1. TaWMoP3 (P-6, No. 174): DFT (r2SCAN) energy of formation -0.7 eV per atom
2. (POCl3)(P4O9) (R3m, No. 160): r²SCAN+D4 energy of formation -1.8 eV per atom
3. ZrIrP (P6_3mc, No. 186): DFT (r2SCAN) energy of formation -1.1 eV per atom
4. CoFe2SiN4 (I-42m, No. 121): DFT (r2SCAN) energy of formation -0.4 eV per atom